Simulation summary

crystal, symmetry, theory, result
SrB4O7 (strontium tetraborate), "Pmn21, no. 31", r²SCAN, electron Fröhlich coupling constant 3.70; electron polaron binding energy 316 meV; e⁻ polaron eff. mass 3.3 m_e; average ħω_LO 81 meV
SrPdWO6, "P312, no. 149", r²SCAN, electron Fröhlich coupling constant 4.34; electron polaron binding energy 228 meV; e⁻ polaron eff. mass 8.5 m_e; hole–LO-phonon Fröhlich coupling α_h 3.14; binding energy E_pol of a hole polaron 164 meV; polaron-renormalised hole mass 3.2 m_e
Cs4CdSb2Cl12, "R-3m, no. 166", r2SCAN+rVV10 and r2SCAN, electron Fröhlich coupling constant 3.27; electron polaron binding energy 79 meV; e⁻ polaron eff. mass 1.0 m_e; hole–LO-phonon Fröhlich coupling α_h 5.73; average ħω_LO 23 meV
rhombohedral lanthanum oxyfluoride, -, r²SCAN, electron Fröhlich coupling constant 5.33; electron polaron binding energy 340 meV; hole–LO-phonon Fröhlich coupling α_h 6.15; average ħω_LO 59 meV
Ba3B2N4 (barium nitridoborate), "P212121, no. 19", r²SCAN, electron Fröhlich coupling constant 4.09; electron polaron binding energy 168 meV; hole–LO-phonon Fröhlich coupling α_h 10.4; average ħω_LO 38 meV
ZnIn3AsTe4, "P1, no. 1", r2SCAN+rVV10 and r2SCAN, electron Fröhlich coupling constant 0.206; electron polaron binding energy 4.4 meV; e⁻ polaron eff. mass 0.10 m_e; hole–LO-phonon Fröhlich coupling α_h 0.424; binding energy E_pol of a hole polaron 9.0 meV; average ħω_LO 21 meV
Sr6YSc(BO3)6, "R-3, no. 148", r²SCAN, electron Fröhlich coupling constant 6.03; average ħω_LO 56 meV
SrY2S4, "Pnma, no. 62", r²SCAN, electron Fröhlich coupling constant 1.87; electron polaron binding energy 68 meV; e⁻ polaron eff. mass 0.82 m_e; hole–LO-phonon Fröhlich coupling α_h 2.51; binding energy E_pol of a hole polaron 96 meV; average ħω_LO 36 meV
K3SbO3, "P213, no. 198", r²SCAN, electron Fröhlich coupling constant 6.30; hole–LO-phonon Fröhlich coupling α_h 19.2; average ħω_LO 36 meV
stibioclaudetite (SbAsO3), "P21/c, no. 14", r2SCAN+rVV10 and r2SCAN, electron Fröhlich coupling constant 2.09; electron polaron binding energy 118 meV; e⁻ polaron eff. mass 1.4 m_e; hole–LO-phonon Fröhlich coupling α_h 3.93; binding energy E_pol of a hole polaron 232 meV
Cs2Li2TiO4, P-1, r²SCAN, electron Fröhlich coupling constant 3.70; electron polaron binding energy 144 meV; e⁻ polaron eff. mass 1.6 m_e; hole–LO-phonon Fröhlich coupling α_h 11.3; average ħω_LO 37 meV
K2AgP, Cmcm, r2SCAN+rVV10 and r2SCAN, electron Fröhlich coupling constant 1.21; electron polaron binding energy 28 meV; e⁻ polaron eff. mass 0.49 m_e; hole–LO-phonon Fröhlich coupling α_h 2.62; binding energy E_pol of a hole polaron 60 meV; polaron-renormalised hole mass 3.6 m_e